{"compound": "NaGeTcO5", "space_group": "C2/c", "method": "DFT (r2SCAN)", "atomic volume [Å³ per atom]": 12.2}
{"compound": "Ti4N5", "space_group": "I4/m", "method": "DFT (r2SCAN)", "modulus of rigidity [GPa]": 169, "E-modulus [GPa]": 409}